Crystal & Space group & Functional & Result \\
\hline
Sb4O6I & C2/m & r2SCAN+rVV10 & ⟨V_Bader⟩(Sb) 19.1 Å3; ⟨V_Bader⟩(O) 13.7 Å3; ⟨V_Bader⟩(I) 43.1 Å3 \\
Al3Mn2Si & Fd-3m & r2SCAN & ⟨V_Bader⟩(Mn) 17.5 Å3; ⟨V_Bader⟩(Al) 10.5 Å3; ⟨V_Bader⟩(Si) 16.4 Å3 \\
VTaSr2O6 & P21/c & r2SCAN+U & ⟨V_Bader⟩(Sr) 15.8 Å3; ⟨V_Bader⟩(Ta) 8.8 Å3; ⟨V_Bader⟩(V) 7.7 Å3; ⟨V_Bader⟩(O) 12.8 Å3 \\
KMg2ReN4 & Pmn21 & r2SCAN & ⟨V_Bader⟩(K) 17.4 Å3; ⟨V_Bader⟩(Mg) 5.8 Å3; ⟨V_Bader⟩(Re) 12.9 Å3; ⟨V_Bader⟩(N) 18.8 Å3 \\